Crystal  Space group  System  Functional  Isomer shift against Ir metal (Ir) [mm/s]  Quadrupole splitting (Ir) [mm/s]
Hf2MoIr  Fm-3m  Mössbauer hyperfine parameters of 193Ir  r²SCAN  1.23  0.00